Simulation summary

PET-OMat-S (machine-learned potential) gives Na3TaSe3Te (Cmc21) a conventional cell volume of 911.8 Å³, a number of formula units Z of 4 and a volume per atom of 28.50 Å³.

rVV10 predicts that cubic IrMoTa₂ (Fm3̄m) has a cell volume of 269.3 Å³, a number of atoms in the cell of 16 and a volume per atom of 16.83 Å³.